DFT results

| Compound | Symmetry | Functional | Result |
|---|---|---|---|
| cubic GaZnRhMn | F-43m, no. 216 | DFT (r2SCAN) | mean Bader charge (Mn) 0.62 e; mean Bader charge (Rh) -0.95 e; mean Bader charge (Zn) 0.19 e; mean Bader charge (Ga) 0.14 e |
| monoclinic Ga3Au3Y | P21/m, no. 11 | DFT (r2SCAN) | mean Bader charge (Y) 1.77 e; mean Bader charge (Au) -0.97 e; mean Bader charge (Ga) 0.38 e |
| AgPdCrO4 | Imma | r²SCAN+U | mean Bader charge (Ag) 0.76 e; mean Bader charge (Pd) 1.39 e; mean Bader charge (Cr) 1.87 e; mean Bader charge (O) -1.01 e |
| orthorhombic AlLiCs2P2 | Ibam, no. 72 | r²SCAN+rVV10 | mean Bader charge (Cs) 0.69 e; mean Bader charge (Li) 0.87 e; mean Bader charge (Al) 2.11 e; mean Bader charge (P) -2.18 e |
| Nb2AuSn | P4/mmm | DFT (r2SCAN) | mean Bader charge (Nb) 0.74 e; mean Bader charge (Au) -1.34 e; mean Bader charge (Sn) -0.13 e |
| tetragonal Pd4RuTi3 | P4/mmm, no. 123 | DFT (r2SCAN) | mean Bader charge (Ti) 1.52 e; mean Bader charge (Ru) -1.34 e; mean Bader charge (Pd) -0.81 e |
| tetragonal AgPd9Hf2 | P4/mmm, no. 123 | DFT (r2SCAN) | mean Bader charge (Hf) 1.86 e; mean Bader charge (Pd) -0.42 e; mean Bader charge (Ag) 0.10 e |
| tetragonal InZnCa6 | I4/mmm, no. 139 | DFT (r2SCAN) | mean Bader charge (Ca) 0.70 e; mean Bader charge (Zn) -1.82 e; mean Bader charge (In) -2.38 e |
| tetragonal Sn4Rh | I41/acd, no. 142 | DFT (r2SCAN) | mean Bader charge (Rh) -0.95 e; mean Bader charge (Sn) 0.24 e |
| tetragonal PdCoMn2 | P4/mmm, no. 123 | DFT (r2SCAN) | mean Bader charge (Mn) 0.63 e; mean Bader charge (Co) -0.48 e; mean Bader charge (Pd) -0.77 e |
| monoclinic VCsS2 | C2/c, no. 15 | r²SCAN+rVV10 | mean Bader charge (Cs) 0.82 e; mean Bader charge (V) 1.36 e; mean Bader charge (S) -1.09 e |
| TaVO5 | Pnma | DFT (r2SCAN) | mean Bader charge (Ta) 3.11 e; mean Bader charge (V) 2.33 e; mean Bader charge (O) -1.09 e |
| triclinic C12H14N2O3S3 | P-1, no. 2 | r²SCAN+rVV10 | mean Bader charge (C) 0.19 e; mean Bader charge (H) 0.05 e; mean Bader charge (O) -1.32 e; mean Bader charge (N) -1.30 e; mean Bader charge (S) 1.19 e |
| orthorhombic Al2Pd3La2 | Cmcm, no. 63 | DFT (r2SCAN) | mean Bader charge (La) 1.49 e; mean Bader charge (Pd) -1.83 e; mean Bader charge (Al) 1.26 e |
| Sc2Pt4SnSi | Amm2 | DFT (r2SCAN) | mean Bader charge (Sc) 1.70 e; mean Bader charge (Pt) -1.19 e; mean Bader charge (Sn) 0.53 e; mean Bader charge (Si) 0.82 e |
| orthorhombic In3Ir2TiHf2 | Amm2, no. 38 | DFT (r2SCAN) | mean Bader charge (Hf) 1.61 e; mean Bader charge (Ti) 1.43 e; mean Bader charge (Ir) -1.91 e; mean Bader charge (In) -0.28 e |
| rhombohedral BiTlLi2Cl6 | R-3, no. 148 | r²SCAN+rVV10 | mean Bader charge (Li) 0.91 e; mean Bader charge (Tl) 0.80 e; mean Bader charge (Bi) 1.75 e; mean Bader charge (Cl) -0.73 e |
| monoclinic Sn4Zr3Y2 | P21/c, no. 14 | DFT (r2SCAN) | mean Bader charge (Y) 1.56 e; mean Bader charge (Zr) 1.15 e; mean Bader charge (Sn) -1.65 e |
| Ni7Pt3 | C2/m | DFT (r2SCAN) | mean Bader charge (Ni) 0.26 e; mean Bader charge (Pt) -0.61 e |
| Zr5Ga2Bi2 | Cmce | DFT (r2SCAN) | mean Bader charge (Zr) 1.22 e; mean Bader charge (Ga) -1.60 e; mean Bader charge (Bi) -1.45 e |
| monoclinic Co3Zr4 | C2/m, no. 12 | DFT (r2SCAN) | mean Bader charge (Zr) 1.19 e; mean Bader charge (Co) -1.59 e |
| monoclinic Al2InN3 | Cc, no. 9 | DFT (r2SCAN) | mean Bader charge (In) 1.51 e; mean Bader charge (Al) 2.48 e; mean Bader charge (N) -2.15 e |
| orthorhombic BiSnAg2 | Pbcm, no. 57 | r²SCAN+rVV10 | mean Bader charge (Ag) -0.25 e; mean Bader charge (Sn) 0.34 e; mean Bader charge (Bi) 0.16 e |
| monoclinic TiSbS4 | C2/m, no. 12 | r²SCAN+rVV10 | mean Bader charge (Ti) 1.86 e; mean Bader charge (Sb) 1.55 e; mean Bader charge (S) -0.85 e |
| CdI2-type tin diselenide | - | r²SCAN+rVV10 | mean Bader charge (Sn) 1.37 e; mean Bader charge (Se) -0.68 e |
| tetragonal ZnPdLa4 | P4/mcc, no. 124 | DFT (r2SCAN) | mean Bader charge (La) 0.69 e; mean Bader charge (Pd) -1.49 e; mean Bader charge (Zn) -1.26 e |
| Ca2NiIO6 | P21/c | r²SCAN+U | mean Bader charge (Ca) 1.62 e; mean Bader charge (Ni) 1.33 e; mean Bader charge (I) 2.97 e; mean Bader charge (O) -1.26 e |
| orthorhombic CrTlKO4 | Cmcm, no. 63 | DFT (r2SCAN) | mean Bader charge (K) 0.89 e; mean Bader charge (Tl) 0.87 e; mean Bader charge (Cr) 2.15 e; mean Bader charge (O) -0.98 e |
| monoclinic Sn2URb3S6 | C2/m, no. 12 | r²SCAN+rVV10 | mean Bader charge (Rb) 0.80 e; mean Bader charge (U) 2.15 e; mean Bader charge (Sn) 1.10 e; mean Bader charge (S) -1.13 e |
| Y3PdCu2Al3 | P-62m | DFT (r2SCAN) | mean Bader charge (Y) 1.59 e; mean Bader charge (Pd) -2.99 e; mean Bader charge (Cu) -1.63 e; mean Bader charge (Al) 0.49 e |
| tetragonal WMnMgO6 | P42nm, no. 102 | r²SCAN+U | mean Bader charge (Mg) 1.77 e; mean Bader charge (Mn) 2.07 e; mean Bader charge (W) 3.24 e; mean Bader charge (O) -1.18 e |
| monoclinic RbSeO2F | P21/m, no. 11 | DFT (r2SCAN) | mean Bader charge (Rb) 0.91 e; mean Bader charge (Se) 2.06 e; mean Bader charge (O) -1.13 e; mean Bader charge (F) -0.70 e |